Formula & Symmetry & System & Method & Remark & Result & measured \\
\hline
Co4Ni5 & I4/mmm & (100) surface, 7.4 Å film & PBEsol+DMFT & - & Sommerfeld coefficient γ 237.15 mJ/(mol K²) & - \\
AgCuHgSnS4 & I-4, tetragonal & - & DFT-r2SCAN & - & heat capacity at constant volume (50 K) 74.4 J/(mol K); heat capacity at constant volume (100 K) 124.0 J/(mol K); heat capacity at constant volume (200 K) 170.4 J/(mol K); heat capacity at constant volume (298 K) 185.6 J/(mol K); heat capacity at constant volume (600 K) 196.0 J/(mol K); heat capacity at constant volume (1000 K) 198.4 J/(mol K) & - \\
NiRhZnIn & F-43m, cubic & - & DFT-r2SCAN & - & E_hull 75 meV/atom; cohesive energy per atom 3.80 eV atom⁻¹; D(EF) 0.51 per eV per atom; band value of the electronic specific heat coefficient 4.84 mJ/(mol K²); mass density 9.95 g/cc & - \\
C10H8Cl2MnN2 & Pban, orthorhombic & - & r2SCAN+rVV10 & - & lattice vibrational entropy at 50 K 30 J/(mol K); lattice vibrational entropy at 100 K 87 J/(mol K); lattice vibrational entropy at 200 K 189 J/(mol K); lattice vibrational entropy at 298 K 271 J/(mol K); lattice vibrational entropy at 600 K 481 J/(mol K); lattice vibrational entropy at 1000 K 695 J/(mol K) & - \\
CsRbReS4 & P21/m & - & r2SCAN+rVV10 & - & E_hull 14 meV/atom; cohesive energy per atom 4.09 eV atom⁻¹; D(EF) 0.49 per eV per atom; band value of the electronic specific heat coefficient 8.05 mJ/(mol K²); mass density 4.12 g/cc; spin-orbit-corrected formation energy per atom -0.954 eV atom⁻¹ & - \\
WCrB2 & I4_1md, tetragonal & - & PBEsol+DMFT & - & Sommerfeld coefficient γ 5.496 mJ/(mol K²) & - \\
La2MgCu4Al3 & P-4m2, tetragonal & - & DFT-r2SCAN & - & E_hull 49 meV/atom; cohesive energy per atom 3.92 eV atom⁻¹; D(EF) 0.67 per eV per atom; band value of the electronic specific heat coefficient 15.9 mJ/(mol K²); mass density 5.49 g/cc & - \\
Sn3S4 & C2/m, monoclinic & - & r2SCAN+rVV10 & - & lattice vibrational entropy at 50 K 42.0 J/(mol K); lattice vibrational entropy at 100 K 101.5 J/(mol K); lattice vibrational entropy at 200 K 194.6 J/(mol K); lattice vibrational entropy at 298 K 257.6 J/(mol K); lattice vibrational entropy at 600 K 375.9 J/(mol K); lattice vibrational entropy at 1000 K 464.1 J/(mol K) & - \\
amorphous Te0.61Sb0.32Si0.07 & - & - & r2SCAN+rVV10 & a learned potential made the glass & vibrational entropy at 300 K 5.83 k_B per atom; zero-point vibrational energy 19.7 meV/atom & - \\
Bi2Sn2Se5 & P-3m1, trigonal & - & r2SCAN+rVV10 & - & lattice vibrational entropy at 50 K 78.3 J/(mol K); lattice vibrational entropy at 100 K 189.9 J/(mol K); lattice vibrational entropy at 200 K 331.2 J/(mol K); lattice vibrational entropy at 298 K 418.5 J/(mol K); lattice vibrational entropy at 600 K 573.3 J/(mol K); lattice vibrational entropy at 1000 K 687.6 J/(mol K) & - \\
La2PtSn2 & C2/m, monoclinic & - & DFT-r2SCAN & - & E_hull 16 meV/atom; cohesive energy per atom 5.06 eV atom⁻¹; D(EF) 0.63 per eV per atom; band value of the electronic specific heat coefficient 7.40 mJ/(mol K²); mass density 8.58 g/cc; spin-orbit-corrected formation energy per atom -1.041 eV atom⁻¹ & - \\
Co4Ni & Immm, orthorhombic & (010) slab, slab thickness = 3.5 Å & PBEsol+DMFT & - & Sommerfeld coefficient γ 236.00 mJ/(mol K²) & - \\
VFe2B4 & Immm, orthorhombic & - & PBEsol+DMFT & - & Sommerfeld coefficient γ 42.161 mJ/(mol K²) & - \\
Co2PtNi3 & P3m1, trigonal & - & PBEsol+DMFT & - & Sommerfeld coefficient γ 115.98 mJ/(mol K²) & - \\
LaCoAg & Pmma & - & DFT-r2SCAN & - & E_hull 82 meV/atom; cohesive energy per atom 3.94 eV atom⁻¹; D(EF) 0.55 per eV per atom; band value of the electronic specific heat coefficient 3.84 mJ/(mol K²); mass density 7.42 g/cc & - \\
ordered Cd0.2Zn0.8Se0.8S0.2 & Imm2, orthorhombic & - & first-order quasi-harmonic phonons in HSE06 (with r2SCAN's k-mesh correction) & - & HSE06 direction-averaged linear CTE at 300 K 7.3 10⁻⁶/K; HSE06 mean CLTE, 300 K to 1000 K 7.8 10⁻⁶/K; thermodynamic Grüneisen parameter at 300 K calculated with the HSE06 hybrid functional 0.80; thermal pressure coefficient γV at 300 K calculated with HSE06 1.32 MPa/K; HSE06 bulk modulus (Reuss average) at 300 K 59.8 GPa; heat capacity at constant pressure at 300 K by HSE06 47.4 J/(mol K) & - \\
potassium metathiosilicate (K2SiS3) & C2/m, monoclinic & - & r2SCAN+rVV10 & - & lattice vibrational entropy at 50 K 27.0 J/(mol K); lattice vibrational entropy at 100 K 73.8 J/(mol K); lattice vibrational entropy at 200 K 145.8 J/(mol K); lattice vibrational entropy at 298 K 196.2 J/(mol K); lattice vibrational entropy at 600 K 294.0 J/(mol K); lattice vibrational entropy at 1000 K 369.0 J/(mol K) & - \\
NiAgCu3 & R3m & (11-20) surface, 3.9 Å film & PBEsol+DMFT & - & Sommerfeld coefficient γ 14.630 mJ/(mol K²) & - \\
MgWIr2 & P4/mmm, tetragonal & - & DFT-r2SCAN & - & E_hull 5 meV/atom; cohesive energy per atom 6.36 eV atom⁻¹; D(EF) 0.45 per eV per atom; band value of the electronic specific heat coefficient 4.28 mJ/(mol K²); mass density 16.43 g/cc; spin-orbit-corrected formation energy per atom -0.359 eV atom⁻¹ & - \\
U2SbO2 & I4/mmm & - & DFT-r2SCAN & - & E_hull 0.0 meV/atom; cohesive energy per atom 6.36 eV atom⁻¹; D(EF) 0.73 per eV per atom; band value of the electronic specific heat coefficient 8.60 mJ/(mol K²); mass density 10.71 g/cc; spin-orbit-corrected formation energy per atom -2.521 eV atom⁻¹ & - \\
Sc3HfZn8 & P3m1, trigonal & - & DFT-r2SCAN & - & E_hull 29 meV/atom; cohesive energy per atom 2.87 eV atom⁻¹; D(EF) 0.59 per eV per atom; band value of the electronic specific heat coefficient 16.8 mJ/(mol K²); mass density 7.05 g/cc; spin-orbit-corrected formation energy per atom -0.348 eV atom⁻¹ & - \\
marcasite-type nickel diselenide (NiSe2) & - & - & DFT-r2SCAN & - & lattice vibrational entropy at 50 K 8.1 J/(mol K); lattice vibrational entropy at 100 K 32.1 J/(mol K); lattice vibrational entropy at 200 K 72.9 J/(mol K); lattice vibrational entropy at 298 K 100.5 J/(mol K); lattice vibrational entropy at 600 K 151.5 J/(mol K); lattice vibrational entropy at 1000 K 189.3 J/(mol K) & NiSe2 (pyrite, Pa-3): standard entropy 24.74 cal/(mol K) (powder, 298.15 K, calorimetry) \\
Y4SiSe3 & Pm-3m, cubic & - & DFT-r2SCAN & - & E_hull 19 meV/atom; cohesive energy per atom 5.41 eV atom⁻¹; D(EF) 0.32 per eV per atom; band value of the electronic specific heat coefficient 5.92 mJ/(mol K²); mass density 5.32 g/cc & - \\
YNi4As2 & R-3m, rhombohedral & - & DFT-r2SCAN & - & E_hull 65 meV/atom; cohesive energy per atom 4.66 eV atom⁻¹; D(EF) 0.54 per eV per atom; band value of the electronic specific heat coefficient 8.89 mJ/(mol K²); mass density 7.89 g/cc & - \\
ordered Y3PSe0.5S1.5 & C2/m, monoclinic & - & DFT-r2SCAN & - & E_hull 11 meV/atom; cohesive energy per atom 5.72 eV atom⁻¹; D(EF) 0.31 per eV per atom; band value of the electronic specific heat coefficient 4.38 mJ/(mol K²); mass density 4.80 g/cc & - \\
PdAg2I6 & P-31m, trigonal & - & PBEsol+DMFT & - & Sommerfeld coefficient γ 9.918 mJ/(mol K²) & - \\
Hf2V2C3 & C2/m, monoclinic & (001) slab, slab thickness = 10.0 Å & PBEsol+DMFT & - & Sommerfeld coefficient γ 20.552 mJ/(mol K²) & - \\
ScNb4C4 & I4/m & - & DFT-r2SCAN & - & E_hull 0.0 meV/atom; cohesive energy per atom 7.44 eV atom⁻¹; D(EF) 0.20 per eV per atom; band value of the electronic specific heat coefficient 4.32 mJ/(mol K²); mass density 6.73 g/cc & - \\
VPdSi & Pnma, orthorhombic & - & DFT-r2SCAN & - & E_hull 56 meV/atom; cohesive energy per atom 5.06 eV atom⁻¹; D(EF) 0.10 per eV per atom; band value of the electronic specific heat coefficient 0.66 mJ/(mol K²); mass density 7.21 g/cc & - \\
Ba4Ag5Au2 & P2/m, monoclinic & - & DFT-r2SCAN & - & E_hull 67 meV/atom; cohesive energy per atom 3.06 eV atom⁻¹; D(EF) 0.24 per eV per atom; band value of the electronic specific heat coefficient 6.1 mJ/(mol K²); mass density 7.30 g/cc; spin-orbit-corrected formation energy per atom -0.390 eV atom⁻¹ & - \\
Mo4Ir5Zn & P4/mmm & - & DFT-r2SCAN & - & E_hull 16 meV/atom; cohesive energy per atom 6.28 eV atom⁻¹; D(EF) 0.47 per eV per atom; band value of the electronic specific heat coefficient 11.0 mJ/(mol K²); mass density 16.1 g/cc; spin-orbit-corrected formation energy per atom -0.316 eV atom⁻¹ & - \\
CaPt5Si2 & Immm, orthorhombic & - & DFT-r2SCAN & - & E_hull 48 meV/atom; cohesive energy per atom 5.86 eV atom⁻¹; D(EF) 0.31 per eV per atom; band value of the electronic specific heat coefficient 5.84 mJ/(mol K²); mass density 13.43 g/cc; spin-orbit-corrected formation energy per atom -0.856 eV atom⁻¹ & - \\